First-principles data

1. GaNb2Ni3 in #194: DFT (PBE) unit cell volume (12 atoms) 163.1 Å³, volume per atom 13.59 Å³
2. Hf2RuNi in P4/mmm: MACE-MPA-0 (machine-learned potential) unit cell volume 66.60 Å³, number of formula units Z 1